formula  space group  functional  result
BaPdAs  P-6m2  PET-MAD-S 1.6 (machine-learned potential)  volume of the conventional unit cell 78.47 Å³; number of formula units Z 1
Al3GaO6  R3  DFT (PBE)  unit cell volume (hexagonal axes) 272.3 Å³; number of formula units Z 3
AlGaMnSeTe3  Pmn2_1  r2SCAN+rVV10  volume of the conventional unit cell 412.2 Å³; number of atoms in the cell 14
Cr3NNa  P-4m2  DFT (PBEsol)  unit cell volume 63.16 Å³; number of formula units Z 1; volume per atom 12.63 Å³
Zn4InP5  P2/m  r2SCAN+rVV10  volume of the unit cell 790.0 Å³; number of formula units Z 4
VReOF5·4H2O  P2_1  r2SCAN+U+rVV10  unit-cell volume 358.0 Å³; number of formula units Z 2; volume per atom 8.950 Å³
B3Ir2  P6_3/mmc  LAK  volume of the unit cell (Z = 2) 103.5 Å³
HfZr2Pd  P4/mmm  r2SCAN meta-GGA  volume of the conventional unit cell 81.80 Å³; number of atoms in the cell 4
N2SrZr  P4/nmm  SCAN+rVV10  cell volume 135.2 Å³; number of atoms in the cell 8
zinc silicon nitride (ZnSiN2)  P-6m2  r2SCAN+rVV10  volume of the conventional unit cell (Z = 1) 45.70 Å³; volume per atom 11.42 Å³
AsGeNaO5  C2/c  r2SCAN meta-GGA  conventional cell volume 346.9 Å³; number of formula units Z 4
BaO8Ru2  C2/m  r2SCAN meta-GGA  unit cell volume 360.1 Å³; number of atoms in the cell 22
MoPt  P4/mmm  MACE-MPA-0 (machine-learned potential)  cell volume (Z = 1) 30.82 Å³
AlGaInP3  P3m1  PET-OMAD-S (machine-learned potential)  cell volume 131.6 Å³; number of atoms in the cell 6
PdPtIn3  P2/m  DFT (PBEsol)  cell volume V (10 atoms) 197.5 Å³; volume per atom 19.75 Å³
MgCu2  Fd-3m  DFT (PBE)  volume of the conventional unit cell (Z = 8) 348.0 Å³
Ba12GaSi3S20  Pm  r2SCAN+rVV10  volume of the conventional unit cell 969.8 Å³; number of atoms in the cell 36
AsGa3In3P5  Pm  HSE06 hybrid DFT  cell volume (24 atoms) 589.9 Å³; volume per atom 24.58 Å³
FeInMgS4  P2_1/m  r2SCAN meta-GGA  volume of the conventional unit cell 315.7 Å³; number of atoms in the cell 14; volume per atom 22.55 Å³
cesium hexafluorostannate (Cs2SnF6)  P-3m1  WC  unit-cell volume (Z = 1) 172.9 Å³
La8Bi2Te4SeS  C2/m  r2SCAN meta-GGA  cell volume V (32 atoms) 1061 Å³; volume per atom 33.14 Å³
Ti3Te2  I4/mmm  r2SCAN+rVV10  unit-cell volume 220.5 Å³; number of atoms in the cell 10
As3AuGaLi3Zn  C222_1  r2SCAN meta-GGA  conventional cell volume (36 atoms) 637.9 Å³
TaRu7  P-6m2  r2SCAN meta-GGA  unit-cell volume (8 atoms) 112.1 Å³; volume per atom 14.01 Å³
Cr7Ta  I4/mmm  r2SCAN-L  conventional cell volume (16 atoms) 194.8 Å³
Hf3N4Zr  Pm-3m  r2SCAN meta-GGA  cell volume 93.60 Å³; number of formula units Z 1; volume per atom 11.70 Å³
S5SiSr2Zn  P2_1/c  r2SCAN meta-GGA  volume of the conventional unit cell 1671 Å³; number of atoms in the cell 72; volume per atom 23.21 Å³
Al2InN3  P3m1  DFT (PBEsol)  volume of the unit cell (Z = 1) 72.26 Å³
GaInO6Sc2  P-6m2  DFT (PBEsol)  cell volume 119.2 Å³; number of formula units Z 1
Hf3Mo2N5  Immm  DFT (PBE)  cell volume (Z = 2) 222.5 Å³; volume per atom 11.13 Å³
Al3AsP2  P3m1  GFN1-xTB (tight binding)  conventional cell volume 128.7 Å³; number of atoms in the cell 6
B2 lead sulfide  -  mBEEF  conventional cell volume 48.42 Å³; number of atoms in the cell 2